Calculations on Al<sub>2</sub>SSe<sub>2</sub> (No. 9) (uniaxial [001] strain of -0.5%) with GLLB-SC yield an effective mass of electrons of 0.28 m₀.
With r2SCAN+U, we obtain for Tl2Ni(SeO4)2·6H2O (P21/c) a bulk modulus of 28 GPa.